Computed values

1. hexagonal Zr6CoAs2 (space group P-62m): r2SCAN meta-GGA resistivity at 300 K (a) 120 μΩ cm, resistivity at 300 K (c) 31 μΩ cm
2. hexagonal Sc3Cu3GeSi2 (space group P-62m): r2SCAN meta-GGA resistivity at 300 K (a) 45 μΩ cm, resistivity at 300 K (c) 17 μΩ cm
3. In3Se4 (space group R-3m): r2SCAN meta-GGA resistivity at 300 K (a) 71 μΩ cm, resistivity at 300 K (c) 520 μΩ cm
4. TiAl3-type Pd3In (space group I4/mmm): r2SCAN meta-GGA resistivity at 300 K (a) 4.9 μΩ cm, resistivity at 300 K (c) 3.7 μΩ cm